Simulation summary

## hexagonal Co3GaNb2 in P63/mmc
r²SCAN results
bulk modulus B_0: 189 GPa

## tetragonal BaHfN2 in P4/nmm, holes
r²SCAN + spin-orbit coupling results
absolute Seebeck coefficient S(T = 900 K) at doping level N = 1e+18 cm⁻³: 762 μV/K
absolute Seebeck coefficient S(T = 900 K) at doping level N = 1e+19 cm⁻³: 564 μV/K
absolute Seebeck coefficient S(T = 900 K) at doping level N = 1e+20 cm⁻³: 368 μV/K
absolute Seebeck coefficient S(T = 900 K) at doping level N = 1e+21 cm⁻³: 185 μV/K

## tetragonal Hf2Ni9V in P4/mmm
r²SCAN results
size of the spin moment per vanadium atom with spin-orbit interaction included: 1.13 Bohr magnetons
total spin magnetization with SOC: 1.29 μB per formula unit

## monoclinic Bi2O2S3Sr2 in C2/m, H_{i} center
r²SCAN with HSE06 band edges results
(+1/-1) transition level above the valence band: 1.69 eV
(+1/-1) transition level below the conduction band: 0.38 eV

## monoclinic As2MgO8Zn2 in P21/c, holes
HSE06 + spin-orbit coupling results
(S²σ/τ)_max at T = 300 K: 17 ×10¹⁰ W/(m K² s)
(S²σ/τ)_max at T = 600 K: 18 ×10¹⁰ W/(m K² s)
(S²σ/τ)_max at T = 900 K: 17 ×10¹⁰ W/(m K² s)

## Fe2Co3Ge in P-3m1, -3% uniaxial strain along [0001], other dimensions held
MACE-MPA-0 (machine-learned potential) results
remark: without LO-TO splitting
highest phonon wavenumber at q = 0 (without LO–TO splitting): 287 cm⁻¹

## rhombohedral CeCl6In2Rb in R3
r²SCAN+U results
nearest-neighbour Ce–Cl distance: 2.76 Å
nearest-neighbour In–Cl distance: 3.04 Å
nearest-neighbour Rb–Cl distance: 3.21 Å

## orthorhombic AsCo2NSr in Cmcm
r²SCAN results
elastic stiffness constant C11: 168 GPa
elastic stiffness constant C12: 38.5 GPa
elastic stiffness constant C13: 81.6 GPa
elastic stiffness constant C22: 196 GPa
elastic stiffness constant C23: 35.8 GPa
elastic stiffness constant C33: 176 GPa